Formula & Symmetry & Functional & DOS at the Fermi level (SOC included) [per eV per atom] \\
\hline
ReCsCl$_6$ & #148 & r²SCAN+rVV10 & 0.35 \\